First-principles data

- Rh2VSn (space group #139): r2SCAN E_above_hull 0.0 meV per atom, E_coh 5.19 eV/atom, density of states at the Fermi energy 0.37 per eV per atom, Sommerfeld parameter γ from the bare DOS at E_F 3.44 mJ/(mol K²), ρ 10.23 g/cm^3, E_form (SOC) -0.485 eV/atom
- TbNiSi2 (space group #63): r2SCAN E_above_hull 0.0 meV per atom, density of states at the Fermi energy 0.35 per eV per atom, Sommerfeld parameter γ from the bare DOS at E_F 3.28 mJ/(mol K²), ρ 7.03 g/cm^3
- Lu8Te (space group #189): r2SCAN E_above_hull 0.0 meV per atom, E_coh 4.41 eV/atom, density of states at the Fermi energy 0.84 per eV per atom, Sommerfeld parameter γ from the bare DOS at E_F 17.82 mJ/(mol K²), ρ 9.92 g/cm^3, E_form (SOC) -0.304 eV/atom
- Ba2Ca3Pt4 (space group #14): r2SCAN E_above_hull 0.0 meV per atom, E_coh 4.59 eV/atom, density of states at the Fermi energy 0.37 per eV per atom, Sommerfeld parameter γ from the bare DOS at E_F 7.74 mJ/(mol K²), ρ 8.22 g/cm^3, E_form (SOC) -0.857 eV/atom